Simulation summary

DFT (PBEsol) run on GaSi5 (P-6m2) finished: lowest optical phonon frequency at Γ (imaginary shown as negative) = -66.01 cm-1